DFT results

When Li3Sn4Se8 (C2/m, no. 12) is calculated with r2SCAN+rVV10, the G-modulus is 28 GPa and the Young's modulus E is 70 GPa. We ran r2SCAN+rVV10 on rock salt CaS and found that its G-modulus is 44 GPa and its Young's modulus E is 108 GPa.